Computed values

Formula	Symmetry	Theory	Result
hexagonal zirconium ruthenium aluminum carbide Zr₄RuAlC₂	P6̄m2, #187	PBEsol	unit cell volume 128.4 Å³; number of formula units Z 1
B2NSb	R3m	PET-OMat-S (machine-learned potential)	cell volume (hexagonal axes, Z = 6) 290.7 Å³; volume per atom 12.11 Å³
rhombohedral barium tin phosphide BaSn₂P₂	R3̄m, #166	r2SCAN	cell volume (hexagonal axes, 15 atoms) 418.1 Å³
monoclinic hafnium niobium oxide HfNbO₄	Pc, #7	PET-OMat-S (machine-learned potential)	volume of the conventional unit cell (Z = 2) 138.4 Å³